DFT results

Cr₃Mo₃W₆C₇N₅ (P1, #1) / GGA-PBEsol / unit cell volume: 230.8 Å³ / number of formula units Z: 1 / volume per atom: 9.617 Å³
ScRb₃Sb₂Te₆ (C2/m, #12) / r2SCAN+rVV10 / unit cell volume: 859.7 Å³ / number of formula units Z: 2
CoCu₂SeO₆ (P1̄, #2) / r2SCAN+U / unit cell volume: 205.2 Å³ / number of formula units Z: 2 / volume per atom: 10.26 Å³
HMnOI (Pmc2₁, #26) / r²SCAN / unit cell volume: 135.7 Å³ / number of atoms in the cell: 8
InBPAs (P3m1, #156) / DFT-LDA / cell volume: 74.12 Å³ / number of formula units Z: 1 / volume per atom: 18.53 Å³
Ba2Cu (I4/mmm) / HSE / unit cell volume (Z = 2): 250.5 Å³
GeSi3O8 (P2/m) / PBEsol+U / unit cell volume: 99.46 Å³ / number of atoms in the cell: 12
YTaN2 (P63/mmc) / r²SCAN / unit cell volume: 96.43 Å³ / number of atoms in the cell: 8
TaHf₃CN₃ (Pmm2, #25) / GGA-PBEsol / cell volume (Z = 1): 90.67 Å³ / volume per atom: 11.33 Å³
ordered Cd₀.₈Zn₀.₂Se (R3m, #160) / HSE / unit-cell volume (hexagonal axes): 834.0 Å³ / number of atoms in the cell: 30
MnAg₂S₂ (Cc, #9) / r2SCANh / unit cell volume: 448.6 Å³ / number of atoms in the cell: 20 / volume per atom: 22.43 Å³
MgScSe2I (I-4m2) / PET-OMAD-S (machine-learned potential) / unit cell volume (Z = 2): 288.5 Å³